r²SCAN gives the Mössbauer hyperfine parameters of 237Np in cubic Ba4NpZr3O12 (Im-3m) an isomer shift against NpAl2 (Np) of -14 mm/s.

r²SCAN gives the Mössbauer hyperfine parameters of 237Np in monoclinic Sr2NpZrO6 (C2/m) an isomer shift against NpAl2 (Np) of -11 mm/s.

r²SCAN predicts that the Mössbauer hyperfine parameters of 237Np in monoclinic K3Sr2NpO6 (C2/m) has an isomer shift against NpAl2 (Np) of -36 mm/s.

r2SCAN+rVV10 gives the Mössbauer hyperfine parameters of 237Np in trigonal PbHgNpBr6 (P-31c) an isomer shift against NpAl2 (Np) of 1 mm/s.